Crystal & Symmetry & System & Method & Remark & Result & experimental value \\
\hline
Ca$_6$Bi$_2$PS & P2$_1$/c, No. 14 & - & r2SCAN+rVV10 & - & magnetization M 0.1 μB per atom & - \\
PdAuZn & I4mm & +1.5% biaxial strain in the (001) plane & DFT-r2SCAN & - & lowest zone-centre optic mode frequency (negative when imaginary) 95.55 cm⁻¹ & - \\
CaF2-type CoSi$_2$ & - & neutral vacancy on the Co sublattice, Co-rich regime & DFT-r2SCAN & - & formation energy before relaxation 2.22 eV; change in net magnetisation 0.0 μ_B & - \\
amorphous Sn$_{17.9}$Al$_{14.6}$In$_4$O$_{63.6}$ & - & - & r2SCAN+rVV10 & a learned potential made the glass; this method failed its lab check; its conductivities tend to be low & harmonic Allen-Feldman heat conductivity at room temperature 0.863 W/(m·K); 300 K thermal diffusivity 0.345 mm²/s & - \\
BiMgRuO6 & P-31c & at 600 K & DFT-r2SCAN & - & lattice contribution to the thermal conductivity parallel to a 2.7 W/(m·K); b-direction phonon thermal conductivity k$_{ph}$ 2.7 W/(m·K); lattice thermal conductivity κ$_l$ in the c direction 1.4 W/(m·K) & - \\
Cr on top of Ge (110) & - & - & r2SCAN with HSE06 band edges & - & barrier height Φ$_{Bn}$ 0.471 eV; barrier height Φ$_{Bp}$ 0.182 eV & - \\
rock salt NiO & - & - & r2SCAN+U with independent particles and r2SCAN+U's gap & - & Abbe value 14.0; electronic contribution to the relative permittivity at the independent-particle level 5.34; α(589 nm) 0.00 per μm; theoretical maximum solar cell efficiency for a film 50 nm thick 0.1 % & electronic permittivity 5.4 \\
Ca$_2$CdAs$_2$ & Cmc2$_1$, No. 36 & n-type carriers & HSE06 + SOC & - & maximum power factor divided by relaxation time at room temperature 6.0 ×10¹⁰ W/(m K² s); maximum power factor divided by relaxation time at 600 K 20 ×10¹⁰ W/(m K² s); maximum power factor divided by relaxation time at 900 K 38 ×10¹⁰ W/(m K² s) & - \\
HfSe$_2$ & R-3m, No. 166 & - & r2SCAN+rVV10 & - & barrier height for layer gliding 2.48 meV/Å^2; energy barrier for interlayer sliding at the more resistant gap if two exist 2.48 meV/Å^2 & - \\
WIr$_2$Zn & P4/mmm, No. 123 & - & DFT-r2SCAN & metallic, and in good metals electrons carry most of the heat & B/G 1.89; longitudinal acoustic velocity 5.02 km s⁻¹; shear-wave speed c$_s$ 2.79 km s⁻¹; mean sound velocity v$_m$ 3.11 km s⁻¹; Debye characteristic temperature 382 K; glass limit of κ$_{lat}$ 1.0 W/(m·K) & - \\
CaMnSnO$_4$ & Imma, No. 74 & evaluated at temperature T = 600 K & r2SCAN+U & - & κ$_{ph}$ 3.6 W/(m·K); isotopically pure lattice thermal conductivity 3.6 W/(m·K); phonon thermal conductivity for a grain size of 100 nm 2.9 W/(m·K); lattice thermal diffusivity 1.2 mm²/s; heat capacity at constant volume (C$_v$) 2.85 MJ/(m³ K); anharmonic linewidth/frequency (heat-capacity-weighted, %) 5.6 & - \\
NbWS$_2$Se$_2$ & Pm, No. 6 & +1.6% (001) biaxial strain, out-of-plane dimension fixed & v2-sregTM & - & density of electronic states g(E) within roughly 0.4 eV on either side of the Fermi level 0.364 states/eV per atom & - \\